Crystal  Space group  System  Functional  Result
Lu$_{2}$B  #166  keeping the Gd$_{2}$B lattice  r2SCAN  theoretical E$_{gap}$ 0.00 eV
AgRuO(PO$_{4}$)  #12  -  r2SCAN+rVV10  largest atom-resolved magnetic moment 0.44 Bohr magnetons; μ_0M_s 0.00 T; lowest energy among non-FM spin configurations, referenced to FM -29 meV per magnetic atom
Ni$_{3}$Ge  #59  -  r2SCAN  Ni 3d contribution to N(E$_{F}$) in states per eV per Ni atom 0.62; Ge 4s contribution to N(E$_{F}$) in states per eV per Ge atom 0.040; Ge 4p contribution to N(E$_{F}$) in states per eV per Ge atom 0.23
NpPd2Si2  I4/mmm  (103) surface, ending in Pd over Si  r2SCAN  local magnetic moment of the topmost Np atoms 3.82 Bohr magnetons